According to DFT (LDA), FeIr2Zn (space group R-3m) (spins up-up-down-down) has a largest spin moment on one atom of 2.147 μB.

According to TASK, NaBaVF6 (space group P312) (+0.5% biaxial strain in the (0001) plane) has a largest spin moment on one atom of 1.970 μB.